Formula  Space group  Functional  Result
Ga2Te2Se  Cc  r2SCAN+rVV10 and r2SCAN  maximum squared thickness-shear coupling factor 0.4 %; largest effective e_31 of a substrate-clamped film 0.12 C/m²; maximum thin-film energy harvesting figure of merit 0.12 GPa
ordered MgTe0.5Se0.5  R3m  r2SCAN+rVV10 and r2SCAN  maximum squared thickness-shear coupling factor 2.5 %; largest effective e_31 of a substrate-clamped film 0.19 C/m²; maximum thin-film energy harvesting figure of merit 0.6 GPa
tetragonal TmAgTe2  -  r2SCAN+rVV10 and r2SCAN  maximum squared thickness-shear coupling factor 1.9 %; largest effective e_31 of a substrate-clamped film 0.54 C/m²; maximum thin-film energy harvesting figure of merit 2.0 GPa
Mg2Cd3Se5  I-4m2  r2SCAN+rVV10 and r2SCAN  maximum squared thickness-shear coupling factor 3.2 %; largest effective e_31 of a substrate-clamped film 0.26 C/m²; maximum thin-film energy harvesting figure of merit 0.9 GPa
Zn2(SeO4)(TeO3)  P21  r²SCAN  maximum squared thickness-shear coupling factor 6.4 %; largest effective e_31 of a substrate-clamped film 0.47 C/m²
ordered Ba0.5Sr0.5AgSeF  P4mm  r²SCAN  maximum squared thickness-shear coupling factor 0.6 %; largest effective e_31 of a substrate-clamped film 0.16 C/m²; maximum thin-film energy harvesting figure of merit 0.24 GPa
Zr3SnO8  P-43m  r²SCAN  maximum squared thickness-shear coupling factor 29.6 %; largest effective e_31 of a substrate-clamped film 3.63 C/m²; maximum thin-film energy harvesting figure of merit 38.1 GPa
Cr4OF11  P1  r2SCAN+U and HSE06  maximum squared thickness-shear coupling factor 0.1 %; largest effective e_31 of a substrate-clamped film 0.06 C/m²; maximum thin-film energy harvesting figure of merit 0.06 GPa
K2MnV2O7  P-421m  r2SCAN+U and HSE06  maximum squared thickness-shear coupling factor 0.3 %; largest effective e_31 of a substrate-clamped film 0.13 C/m²; maximum thin-film energy harvesting figure of merit 0.33 GPa
C2H6N4O4PRb  Fdd2  r2SCAN+rVV10 and r2SCAN  maximum squared thickness-shear coupling factor 1.1 %; largest effective e_31 of a substrate-clamped film 0.06 C/m²; maximum thin-film energy harvesting figure of merit 0.09 GPa
La2SeSF2  P4mm  r²SCAN  maximum squared thickness-shear coupling factor 1.9 %; largest effective e_31 of a substrate-clamped film 0.46 C/m²; maximum thin-film energy harvesting figure of merit 1.4 GPa
BaMnSi3O9  P-6c2  r2SCAN+U and HSE06  maximum squared thickness-shear coupling factor 0.0 %; largest effective e_31 of a substrate-clamped film 0.05 C/m²; maximum thin-film energy harvesting figure of merit 0.04 GPa
Lu3AlO6  Cmc21  r²SCAN  maximum squared thickness-shear coupling factor 2.2 %; largest effective e_31 of a substrate-clamped film 0.49 C/m²; maximum thin-film energy harvesting figure of merit 2.1 GPa
Fe3Al2Si3O12  Cc  r2SCAN+U and HSE06  maximum squared thickness-shear coupling factor 0.1 %; largest effective e_31 of a substrate-clamped film 0.11 C/m²; maximum thin-film energy harvesting figure of merit 0.1 GPa